Q: What does r²SCAN+rVV10 give for amorphous Ta₂O₅-TiO₂-PbO (33.3 mol% Ta₂O₅ and 26.7 mol% PbO, balance TiO₂) (remark: a learned potential made the glass)?
A: The phonon contribution to the entropy at 300 K is 2.61 k_B per atom and the zero point energy E_ZP is 67.9 meV/atom.

Q: What does r2SCAN meta-GGA give for orthorhombic Al₄GeS₇ (space group Pmn2₁)?
A: The heat capacity at 50 K and constant volume is 68 J/(mol K), the heat capacity at 100 K and constant volume is 136 J/(mol K), the heat capacity at 200 K and constant volume is 218 J/(mol K), the heat capacity at 298 K and constant volume is 254 J/(mol K), the heat capacity at 600 K and constant volume is 287 J/(mol K) and the heat capacity at 1000 K and constant volume is 295 J/(mol K).

Task: estimate the PET-OMAD-S (machine-learned potential) result for rhombohedral NaInO₂ (sodium indate) (space group R3̄m).
Answer: S_298.15 89.28 J/(mol K)

Q: What does r2SCAN meta-GGA give for monoclinic WAs₂ (tungsten diarsenide) (space group C2/m)?
A: The E_above_hull is 17 meV/atom, the atomization energy per atom is 4.63 eV per atom, the electronic density of states at the Fermi level N(E_F) is 0.35 per eV per atom, the unrenormalized Sommerfeld coefficient γ_0 is 2.43 mJ/(mol K²), the ρ_calc is 10.86 g/cm³ and the SOC-corrected formation energy is -0.048 eV per atom.

Q: What does r2SCAN meta-GGA give for SrAg2In4 (space group Pnma)?
A: The E_above_hull is 15 meV/atom, the atomization energy per atom is 2.75 eV per atom, the electronic density of states at the Fermi level N(E_F) is 0.31 per eV per atom, the unrenormalized Sommerfeld coefficient γ_0 is 5.11 mJ/(mol K²) and the ρ_calc is 7.42 g/cm³.

Q: What does a learned potential, harmonic, on a structure that the potential relaxed and DFT didn't give for trigonal Sc-Zr-Mo-Tc compound ScZr₃MoTc₇ (space group P3m1)?
A: The first phononic band gap edge ratio from a machine-learned interatomic potential (upper/lower, 1 when there is no gap) is 1, the E_ZP (ML potential) is 31.0 meV/atom and the vibrational entropy at 298 K by a learned potential is 391 J/(mol K).

Q: What does r²SCAN+rVV10 give for tetragonal lanthanum yttrium zirconium oxide La₂YZrO (space group P4/mmm)?
A: The E_above_hull is 100 meV/atom, the atomization energy per atom is 5.53 eV per atom, the electronic density of states at the Fermi level N(E_F) is 0.64 per eV per atom, the unrenormalized Sommerfeld coefficient γ_0 is 7.55 mJ/(mol K²) and the ρ_calc is 6.30 g/cm³.

Task: estimate the PBEsol+DMFT result for orthorhombic Nb-Co-Ti compound NbCo₆Ti₅ (space group Cmmm).
Answer: electronic specific-heat coefficient γ 68.81 mJ/(mol K²)